Compound & Space group & System & Functional & Remark & Formation energy per atom [eV per atom] & experiment \\
\hline
C12H14N2NiO8 & P-1 & - & r2SCAN+rVV10 & - & -0.56 & - \\
InZn$_{2}$N & No. 166 & - & LDA & doubtful: it includes the strain energy of another functional's geometry & 0.09 & - \\
MnPdLaGe$_{2}$ & No. 119 & - & r2SCAN+rVV10 & - & -0.83 & - \\
copper molybdate & No. 125 & - & WC & doubtful: it includes the strain energy of another functional's geometry & -1.29 & CuMoO4 (P-1): formation enthalpy -225 kcal/mol (298 K) \\
MgMn2Pd3 & P2/m & - & r²SCAN & - & -0.59 & - \\
ZrKS$_{2}$ & No. 166 & - & PBEsol+SOC & doubtful: it includes the strain energy of another functional's geometry & -1.60 & - \\
Ni$_{12}$BaP$_{6}$ & No. 166 & - & r²SCAN & - & -0.56 & - \\
InAuBaO$_{4}$ & No. 52 & - & r²SCAN & - & -1.65 & - \\
GaInMgSiO$_{6}$ & No. 146 & - & RPA@r2SCAN & - & -2.47 & - \\
GaAlFe$_{6}$B & No. 174 & spins ferromagnetic & PBEsol & - & -0.21 & - \\
MgZnSn2Sb4 & I-4 & 3 + 3 superlattice & PBEsol & - & -0.05 & - \\
Tl$_{3}$Yb$_{8}$ & No. 2 & - & r²SCAN & - & -0.34 & - \\
In$_{4}$Pd$_{4}$Sr$_{3}$ & No. 217 & - & r²SCAN & - & -0.66 & - \\
La4Co4AlGa & C2 & - & r²SCAN & - & -0.16 & - \\
Mg$_{5}$Ca & No. 191 & - & r²SCAN & - & -0.02 & - \\
Ag2CuSn & Imm2 & - & MS-PBEl & doubtful: it includes the strain energy of another functional's geometry & 0.03 & - \\